With OFR2, we obtain for cubic Ti3CBi (Pm-3m) a volume of 16.3 Å^3/atom.